Simulation summary

* trigonal Al3Co2 (P-3m1, #164): SevenNet-l3i5 (machine-learned potential) lowest optical phonon at the zone centre (negative if imaginary) 203.2 cm⁻¹
* tetragonal SnNi5Ge (P4/mmm, #123): r2SCAN volume 13 Å³/atom
* L12 Pd3Mn (Pm-3m, #221): r2SCAN states at the Fermi level 0.79 per eV per atom
* tetragonal SnGaPd2Ba (P4/nmm, #129): r2SCAN quadrupole coupling size (Ga) 15.0 MHz, highest NQR line (Ga) 7.51 MHz, field gradient Vzz (Sn) 2.27 ×10²¹ V/m², field gradient's asymmetry (Sn) 0.00
* ScAl2N3 (Pmn21): r2SCAN volume 11 Å³/atom
* Ag2AlBS4 (I-4), Mg on Al's site, in the growth that favours it most: r2SCAN with HSE06 band edges formation energy with Fermi level in mid gap -0.21 eV
* Pt2HfO6 (P-31m): r2SCAN volume 11 Å³/atom
* monoclinic NiZnP4O12 (C2/c, #15): r2SCAN+U rms displacement at 298 K (P, a) 0.074 Å, rms displacement at 298 K (P, b) 0.071 Å, rms displacement at 298 K (P, c) 0.078 Å, rms displacement at 298 K (O, a) 0.099 Å, rms displacement at 298 K (O, b) 0.103 Å, rms displacement at 298 K (O, c) 0.101 Å
* monoclinic InScNa2Si4O12 (C2, #5): r2SCAN electrons per atom (filled shells, Sc 3d) 1.2, band centre from the valence band top (filled shells, Sc 3d) -2.67 eV, electrons per atom (filled shells, In 5s) 0.5, band centre from the valence band top (filled shells, In 5s) -5.32 eV, electrons per atom (filled shells, In 5p) 0.7, band centre from the valence band top (filled shells, In 5p) -3.55 eV
* rhombohedral strontium zinc oxide (SrZnO2) (R-3m, #166): r2SCAN mean on site force constant (Sr) 123 N/m, mean on site force constant (Zn) 294 N/m, mean on site force constant (O) 192 N/m
* tetragonal ordered PbZr0.5Ti0.5O3 (P4mm, #99), O vacancy, Wyckoff position 4d (0.26, 0.26, 0.35), growth conditions most favorable for the defect: r2SCAN with HSE06 band edges (remark: further charges may be stable) formation energy with Fermi level at valence band top (charge +2) -3.27 eV, formation energy with Fermi level at valence band top (charge +1) -0.35 eV, formation energy with Fermi level at valence band top (charge 0) 2.85 eV
* monoclinic KAc2NpO8 (P2/m, #10): r2SCAN shifted to the HSE06 gap refractive index at 589 nm (at 20° from a) 2.11, refractive index at 589 nm (along b) 2.13, refractive index at 589 nm (at 27° from c) 2.16